Formula; Symmetry; Method; Remark; Result
C6H9N3S2; P21; PET-OMAD-S+D3(BJ) (machine-learned potential); -; "unit cell volume (40 atoms) 433.6 Å³; volume per atom 10.84 Å³"
BaTeSe4; C2/c, no. 15; r2SCAN+rVV10; -; "unit cell volume 744.7 Å³; number of formula units Z 4"
BaAlCuS3; Cmcm; PBEsol; -; "unit cell volume 466.4 Å³; number of atoms in the cell 24; volume per atom 19.43 Å³"
ZrTi2N3; Immm; PET-MAD-S 1.6 (machine-learned potential); -; "unit cell volume 125.8 Å³; number of formula units Z 2"
Y3LuAg2O4; Amm2; PBEsol; -; unit cell volume (20 atoms) 348.1 Å³
NbMnO4; Cmmm, no. 65; PBEsol; not the ground state; "unit cell volume 133.2 Å³; number of atoms in the cell 12"
ReVTi; Imma, no. 74; PBEsol; -; "unit cell volume 180.8 Å³; number of atoms in the cell 12"
α-CTa2; P-3m1; PET-MAD-S 1.6 (machine-learned potential); -; unit cell volume (Z = 1) 41.47 Å³
Mo7WHf8Li16O48; P1, no. 1; r2SCAN+U; -; "unit cell volume 851.2 Å³; number of formula units Z 1"
silver bromide (AgBr); P42/mmc, no. 131; HSE06; -; "unit cell volume 124.6 Å³; number of formula units Z 2"
RuTa2N3; P-62m, no. 189; MACE-MPA-0 (machine-learned potential); -; "unit cell volume 66.35 Å³; number of formula units Z 1"
Ag3GeF7; R3m, no. 160; SevenNet-l3i5 (machine-learned potential); -; "unit cell volume (hexagonal axes) 457.0 Å³; number of atoms in the cell 33"
Ge3C3Sb2; P3m1, no. 156; r2SCAN+rVV10; -; "unit cell volume 345.0 Å³; number of atoms in the cell 16; volume per atom 21.56 Å³"
hydrogen trititanate (Ti3O5(OH)2); C2/m, no. 12; r2SCAN+D4; -; "unit cell volume (48 atoms) 550.1 Å³; volume per atom 11.46 Å³"
W2SO9; Cmmm; SevenNet-0 (machine-learned potential); -; unit cell volume (24 atoms) 327.7 Å³
MoTaSi4C6; P3m1, no. 156; PBEsol; -; "unit cell volume (12 atoms) 135.9 Å³; volume per atom 11.32 Å³"
GeSiN2O; Cm; LAK; -; "unit cell volume (10 atoms) 131.0 Å³; volume per atom 13.10 Å³"
Pb4ZnSe5; R-3m, no. 166; PBEsol; -; "unit cell volume (hexagonal axes) 785.5 Å³; number of atoms in the cell 30"
Ga4Sr3; Immm, no. 71; r²SCAN; -; "unit cell volume 403.8 Å³; number of atoms in the cell 14"
LaCo2Zn3; Pmma; r²SCAN; -; unit cell volume (Z = 2) 198.7 Å³
MgIn2Se4; R-3m; r²SCAN; -; unit cell volume (hexagonal axes, 21 atoms) 586.5 Å³
TaNaF4; P21/c, no. 14; r2SCAN+rVV10; -; "unit cell volume 163.9 Å³; number of formula units Z 2"
Ga3ZnAg4Ca2; P-4m2, no. 115; r²SCAN; -; "unit cell volume 204.2 Å³; number of formula units Z 1"
AlIn4As5; I-4, no. 82; MACE-MPA-0 (machine-learned potential); -; "unit cell volume 565.7 Å³; number of formula units Z 2; volume per atom 28.29 Å³"
GeBi2S2Te2; Imm2; PBEsol; -; "unit cell volume 405.4 Å³; number of atoms in the cell 14"
Cd11TcAs24; C222, no. 21; r2SCANh; -; "unit cell volume 1801 Å³; number of formula units Z 2; volume per atom 25.01 Å³"
ordered Ba0.5Sr0.5TiO3; P4/mmm, no. 123; PBEsol; -; unit cell volume (10 atoms) 121.8 Å³
Ni3Si5Sb; P3m1, no. 156; SevenNet-0 (machine-learned potential); -; "unit cell volume 131.9 Å³; number of formula units Z 1"
W2TaN3; R32, no. 155; SOGGA; -; unit cell volume (hexagonal axes, Z = 3) 183.6 Å³
PuPbLiCl6; P-31c, no. 163; r2SCAN+rVV10; -; "unit cell volume 490.1 Å³; number of formula units Z 2"
CaLa2CoNi; Pm; MACE-MPA-0 (machine-learned potential); -; "unit cell volume (Z = 1) 131.7 Å³; volume per atom 26.35 Å³"
Ir21B6Sn2; Fm-3m, no. 225; PBEsol; -; unit cell volume (Z = 4) 1494 Å³